{"formula": "tetragonal Cs₂SrCl₄", "sg": "I4/mmm, no. 139", "xc": "HSEsol", "cell volume V [Å³]": 534.9, "number of atoms in the cell": 14, "volume per atom [Å³]": 38.21}
{"formula": "NiCoMnMo4B7N7SeS7Br3Cl3", "sg": "P-3", "xc": "r²SCAN+rVV10", "cell volume V [Å³]": 1156, "number of formula units Z": 2}
{"formula": "monoclinic Ta₂P₂TeSe", "sg": "C2, no. 5", "xc": "PET-MAD-S 1.6 (machine-learned potential)", "cell volume V (12 atoms) [Å³]": 222.9, "volume per atom [Å³]": 18.58}
{"formula": "hexagonal Ru₇B₃", "sg": "P6₃mc, no. 186", "xc": "r²SCAN", "cell volume V (20 atoms) [Å³]": 226.6, "volume per atom [Å³]": 11.33}
{"formula": "wurtzite ZnTe", "sg": "P63mc", "xc": "PET-MAD-S 1.6+D3(BJ) (machine-learned potential)", "cell volume V (4 atoms) [Å³]": 111.9, "volume per atom [Å³]": 27.97}
{"formula": "Tl3CeSm2S6", "sg": "C2/m", "xc": "r²SCAN+rVV10", "cell volume V (Z = 2) [Å³]": 654.5}
{"formula": "La4Au2Zn3Ag3", "sg": "Fmm2", "xc": "HSE", "cell volume V [Å³]": 1155, "number of atoms in the cell": 48, "volume per atom [Å³]": 24.06}
{"formula": "K2MgI4", "sg": "I4/mmm", "xc": "GGA-PBEsol", "cell volume V (Z = 2) [Å³]": 568.9}